DFT results

formula; symmetry; theory; ΔE_f [eV per atom]
Au2CuSn4; R-3m; PET-OMAD-S (machine-learned potential); -0.1